DFT results

We ran DFT-r2SCAN on wurtzite BeSe and found that its volume of the unit cell is 68.88 Å³ and its number of atoms in the cell is 4.

When trigonal Tl2Se (P31m) is calculated with HSE06+D3, the volume of the unit cell (9 atoms) is 265.8 Å³.

We ran MACE-MPA-0+D3(BJ) (machine-learned potential) on cubic Ta2Zn2O7 (Fd-3m) and found that its volume of the unit cell (88 atoms) is 1083 Å³.

When orthorhombic SnPb (Pmma) is calculated with DFT-PBEsol, the volume of the unit cell (4 atoms) is 152.3 Å³.

When monoclinic NiZr2Si2 (C2/m) is calculated with DFT-r2SCAN, the volume of the unit cell is 320.0 Å³, the number of formula units Z is 4 and the volume per atom is 16.00 Å³.

When trigonal RbCsSeF6 (P3m1) is calculated with OFR2, the volume of the unit cell is 155.7 Å³, the number of atoms in the cell is 9 and the volume per atom is 17.30 Å³.

We ran PET-OMat-S (machine-learned potential) on rhombohedral B3Al2N3P2 (R3m) and found that its volume of the unit cell (hexagonal axes) is 311.2 Å³ and its number of atoms in the cell is 30.

When orthorhombic Cl (Cmce) is calculated with HSE06+D3, the volume of the unit cell (8 atoms) is 252.5 Å³ and the volume per atom is 31.57 Å³.

We ran DFT-r2SCAN on tetragonal Ti2PbSnO6 (I4mm) and found that its volume of the unit cell is 265.7 Å³ and its number of atoms in the cell is 20.

When orthorhombic Bi3Sr6O (Cmc2_1) is calculated with r2SCAN+rVV10, the volume of the unit cell (40 atoms) is 1564 Å³.

When orthorhombic MoW2TaAs4 (Pmm2) is calculated with PET-MAD-S 1.6 (machine-learned potential), the volume of the unit cell is 131.6 Å³ and the number of atoms in the cell is 8.

We ran DFT-PBEsol on WMoSi4 (C2/m) and found that its volume of the unit cell is 160.0 Å³, its number of atoms in the cell is 12 and its volume per atom is 13.33 Å³.